Computed values

| crystal | space group | case | method | ω at 50% κ$_{ph}$ accumulation [cm-1] | ω at 90% κ$_{ph}$ accumulation [cm-1] |
|---|---|---|---|---|---|
| CoVO4 | C2/m | at 600 K | r²SCAN+U | 99 | 333 |
| NaTbSe$_{2}$ | R-3m | at 300 K | r²SCAN+rVV10 | 67 | 139 |